## GaAlSSe2 in Cc, no. 9
r2SCAN meta-GGA results
bulk modulus B_0: 35 GPa

## TaW3Se6Te2 in P-6m2, no. 187, Fe substitutional on W (FeW) (next to 3 Se and 3 Te), 1/9 substitution
HSE06 hybrid DFT results
maximum atom-resolved spin moment: 3.388 μB

## Sr4In3 in C2/c, no. 15
r2SCAN meta-GGA results
bulk modulus B_0: 25 GPa

## NaBaAgSnSe4 in I-4, no. 82
r2SCAN+rVV10 results
principal EFG component V_zz at the Ba site: -2.97 ×10²¹ V/m²
quadrupole asymmetry parameter for barium: 0.00
size of the Ba NMR quadrupolar coupling C_Q: 16.9 MHz
highest Ba NQR frequency: 8.47 MHz
principal EFG component V_zz at the Sn site: 1.90 ×10²¹ V/m²
quadrupole asymmetry parameter for tin: 0.00

## Ba2AgAs in Fm-3m, no. 225
r2SCAN+rVV10 results
mean on-site force constant Φ_ii of Ba: 49 N/m
mean on-site force constant Φ_ii of Ag: 26 N/m
mean on-site force constant Φ_ii of As: 47 N/m

## Ti2ZrMoS8 in P2/m, no. 10, constrained to the Ti2ZrMoSe8 lattice
mBEEF results
electronic DOS in a window of about ±0.4 eV centered on the Fermi energy: 0.226 states/eV per atom
spin polarisation near the Fermi level: 89.11 %
maximum atom-resolved spin moment: 1.809 μB

## Cu4Mg2V6O21 in P1, no. 1
r2SCAN meta-GGA results
VB effective density of states at 300 K: 4.3e+20 per cm³
ΔE to next VB (same spin): 0.01 eV
energy separation between the spin-up and spin-down valence-band maxima: 0.06 eV

## SrLaAg2Ge2 in P-3m1
r2SCAN meta-GGA results
size of the Ge NMR quadrupolar coupling C_Q: 21.1 MHz
highest Ge NQR frequency: 3.52 MHz

## Mg3La/GaN(0001)
r2SCAN meta-GGA results
interfacial energy: -0.27 J/m^2

## Y3S2 in R-3m, no. 166
DFT (PBEsol) results
remark: without LO-TO splitting
highest optical phonon frequency at Γ: 305 cm^-1

## Y3O4Br in Cmcm, no. 63, Mg substitutional on Y (MgY), multiplicity 4, Wyckoff letter c, fractional position 0, 0.38, 0.25
HSE06 hybrid DFT results
remark: further charges may be stable
ε(0/−) − E_v: 1.18 eV
E_c − ε(0/−): 4.59 eV

## Ba2Cu2HfSe5 in C2/m, no. 12
HSE06 hybrid DFT results
computed band gap: 0.87 eV